First-principles data

We ran r2SCAN on a film of Hf2Ga on ZnO(000-1) and found that its interfacial energy γ is -6.09 J/m².
When B2NiTa (Pnma, No. 62) is calculated with r2SCAN, the unscreened intraband plasma energy is 3.11 eV, the lowest principal unscreened plasma frequency is 1.97 eV, the energy of the lowest plasmon mode is 23.74 eV, the percentage of solar radiation absorbed by an opaque slab is 44 %, the daylight transmission at 10 nm thickness is 23 % and the bandwidth of hyperbolic dispersion is 0.00 eV.
When L12 CrNi3 (Pm-3m, No. 221) (ε_[001] = -2%, uniaxial) is calculated with r2SCAN, the density of electronic states g(E) within roughly 0.2 eV on either side of the Fermi level is 1.038 states/eV per atom, the average Fermi velocity is 2.182 10⁵ m/s, the electron spin polarization in an energy window around E_F is 80.71 %, the highest spin moment of any atom is 2.655 μ_B, the E(ε) − E(0) is 1.806 meV atom⁻¹ and the longitudinal stress in uniaxial tension (+) or compression (−) is -2.925 GPa.
When AuSn4 (I41/a, No. 88) is calculated with r2SCAN, the distance between the nearest gold and tin atoms is 2.90 Å.
We ran r2SCAN with HSE06 band edges on a Pr atom occupying a Mg lattice site in Mg2P4SiSn (I-4, No. 82) (Wyckoff position 2c at (0, 0.5, 0.25)) and found that its non-4f unpaired-electron count for net charge +1 is 0.00, its non-4f unpaired-electron count for net charge 0 is 1 and its non-4f unpaired-electron count for net charge -1 is 0.00.
We ran r2SCAN+rVV10 on AlNiS4Sc (P4122, No. 91) and found that its largest atomic magnetic moment is 1.43 μ_B, its magnetisation μ_0M is 0.00 T and its magnetic energy difference ΔE = E_other − E_FM (lowest-energy other order) is -14 meV per magnetic atom.
We ran HSE12s on TaVGa (Imma) (-1% biaxial strain in the (100) plane) and found that its average volume per atom is 14.9 Å3/atom.
We ran r2SCAN on a (100)-oriented Al20BiGd11O48 surface (F222, No. 22) (remark: may be polar) and found that its specific surface energy is 2.19 J/m².
When TaNbFe2B2 (Amm2) is calculated with r2SCAN, the shear modulus G is 147 GPa, the modulus of elasticity is 364 GPa, the negative ratio of transverse to axial strain is 0.24, the ρ is 9.80 g/cc, the bulk modulus B is 232 GPa and the universal elastic anisotropy index is 0.27.
When Cd4HgSe5 (R3m, No. 160) is calculated with r2SCAN+rVV10, the pressure derivative of the highest mode frequency is 4.8 cm-1/GPa, the Gruneisen parameter of the highest phonon mode is 1.30, the γ_min for phonon modes with ω ≥ 50 cm-1 is 0.7 and the K_0 is 54 GPa.
When Mn2Na2Te6V (C2/m, No. 12) is calculated with r2SCAN+rVV10, the worst-axis ρ_0λ is 160 ×10⁻¹⁶ Ω m² and the charge-current spin polarization P_j is 74 %.
We ran r2SCAN with HSE06 band edges on F on Se's site in CuAuSe4 (P21/m) (site 2e at 0.65 0.25 0.07, in the growth that favours it most) and found that its energy of formation for net charge +1 with the electron chemical potential at the VBM is 1.18 eV, its energy of formation for net charge 0 with the electron chemical potential at the VBM is 1.65 eV and its energy of formation for net charge -1 with the electron chemical potential at the VBM is 2.33 eV.
We ran r2SCAN+rVV10 on AgGaS2(101) [I-42d]/BaTiO3(110) [P4mm], coincidence cell 2 and found that its work of interfacial separation is 0.803 J/m², its shortest film–substrate distance is 1.85 Å and its potential step due to the interface dipole is 1.03 eV.
We ran r2SCAN on Sn2C3 (I-4m2) and found that its E_form is 1.18 eV atom⁻¹.
We ran r2SCAN on a (11-20)-oriented AgInSc surface (P-62m, No. 189) and found that its specific surface energy is 1.15 J/m².
When sodium tetratitanate (C2/m, No. 12) is calculated with r2SCAN, the E(VB) − E(VB−1) is 0.00 eV.